Calculated properties

| formula | symmetry | functional | result |
|---|---|---|---|
| (H3O)UVO6 | P21/c | derived from perturbation theory for the dielectric response (r²SCAN) | largest principal refractive index 2.08; largest principal Born charge of V 5.74 e |
| ScPS4 | P-1 | derived from perturbation theory for the dielectric response (r²SCAN) | largest principal refractive index 2.55; largest principal Born charge of Sc 4.24 e |
| MoO3-II | P21/m | derived from perturbation theory for the dielectric response (r²SCAN) | largest principal refractive index 2.41; largest principal Born charge of Mo 7.64 e |